Computed values

r2SCAN meta-GGA gives Rb2KBa2W2O8(AsO4) in #2 a static dielectric constant of 6.9.
r2SCAN meta-GGA gives ScKSe2 (scandium potassium selenide) in #160 a static dielectric constant of 12.6.
r2SCAN meta-GGA gives Na3POS3 in #36 a static dielectric constant of 7.8.
r2SCAN meta-GGA gives Y2NaAgS4 in Pm a static dielectric constant of 14.6.
r2SCAN+U and HSE06 predicts that CaNiPtO4 (calcium nickel platinum oxide) in #74 has a static dielectric constant of 8.7.
r2SCAN meta-GGA predicts that ZnBe3Te4 (zinc beryllium telluride) in #215 has a static dielectric constant of 8.8.
GGA-PBEsol predicts that CaGeTe2 in #166 has a static dielectric constant of 40.7.
r2SCAN and HSE06 predicts that double perovskite LiLa2ReO6 has a static dielectric constant of 24.5.
r2SCAN+U and HSE06 predicts that Ba2CoSi2O7 in C2/c has a static dielectric constant of 9.0.
r2SCAN meta-GGA predicts that BaSr2MoN4 (barium strontium molybdenum nitride) in #31 has a static dielectric constant of 11.9.
r2SCAN meta-GGA gives YLuAl2O6 in R-3 a static dielectric constant of 14.7.
r2SCAN+U and HSE06 gives Ba3FeNb2O9 (barium iron niobium oxide) in #12 a static dielectric constant of 42.6.